Simulation summary

r2SCAN+rVV10 run on ordered Mg₀.₅Hg₀.₅Te [#31] finished: elastic constant (C11) = 63.5 GPa, elastic constant (C12) = 24.1 GPa, elastic constant (C13) = 36.2 GPa, elastic constant (C22) = 60.4 GPa, elastic constant (C23) = 34.8 GPa, elastic constant (C33) = 50.6 GPa
r2SCAN+rVV10 run on I-42d SiO2(110) on R-3m Bi2Te2S(0001) finished: shortest distance across = 2.62 Å